Calculated properties

Crystal; Space group; Method; Remark; Result
Cu2ZnGeSe2S2; C2, #5; HSE06; -; net magnetic moment 0.00 μB per formula unit
K2Na6Ni5O10 (potassium sodium nickel oxide); Cm, #8; r²SCAN; another spin order may be lower; total magnetization per formula unit 2.00 Bohr magnetons
FrAuO2 (francium gold oxide); Cmcm, #63; r²SCAN; -; magnetic moment per formula unit 0.00 μB
L12 PaIr3; -; GGA-PBE; -; magnetic moment 0.00 μB/formula unit
Cs2CaSiTe4; I-42m; r2SCAN+rVV10; -; net magnetic moment 0.00 μB per formula unit
Nb3Rh2As2 (niobium rhodium arsenide); P-3, #147; r2SCAN+rVV10; the magnetic order is undecided; magnetic moment per formula unit 0.05 μB
KSbO3; Cmcm, #63; r²SCAN; -; net moment per formula unit 0.00 μB
Cs3KBa3Zn4Sn4Te17; R3m, #160; r2SCAN+rVV10; -; magnetic moment 0.00 μB/formula unit
CsVWO6 (cesium vanadium tungsten oxide); Cc, #9; r²SCAN; -; magnetic moment 0.00 μB/formula unit
Lu3S4 (lutetium sulfide); I4/mmm, #139; r²SCAN; -; total spin moment per formula unit 0.00 μB
Na2MnGe2Se6; I4/mcm, #140; r2SCAN+D3; "D3 may have made this false; in its own antiferromagnetic order"; magnetic moment per formula unit 0.00 μB
YTaBe2Si2; P-3m1; r²SCAN; -; net magnetic moment 0.00 μB per formula unit
RbAu(SeO4)2; C2/m, #12; r2SCAN+rVV10; -; net magnetic moment 0.00 μB per formula unit
C14 TiCr2; P63/mmc; r²SCAN; -; total magnetic moment 0.00 μB/formula unit
Li2MgSe2 (lithium magnesium selenide); P3m1, #156; r2SCAN+rVV10; -; magnetic moment per formula unit 0.00 μB
Cd5TeS4; I-4, #82; HSE06; -; total moment μ_tot 0.00 μB per formula unit
Ni7Cu2 intermetallic; P-62m, #189; BEEF-vdW; another spin order may be lower; net magnetic moment 3.54 μB per formula unit
MgVO2(OH)2; P2_1/c, #14; r2SCAN+D3; -; magnetic moment 1.00 μB/formula unit
Rb2CuPd2S4 (rubidium copper palladium sulfide); C2/m, #12; r2SCAN+rVV10; -; net moment per formula unit 0.00 μB
Ta8Nb2Hg4C5 (tantalum niobium mercury carbide); R-3m, #166; r²SCAN; -; magnetic moment per formula unit 0.00 μB
Na2MnFeF7; Imma; r²SCAN; -; magnetic moment 0.00 μB/formula unit
Th2Sc2SnSiC; C2/m, #12; r²SCAN; -; net magnetic moment 0.00 μB per formula unit
Sr6SnO8 (strontium tin oxide); Fm-3m, #225; r²SCAN; -; total spin moment 0.00 μB/formula unit
Mn2Cr3AlS8; R-3m; rMS-RPBEl; other calculations of this phase find no net moment; net moment per formula unit 1.00 μB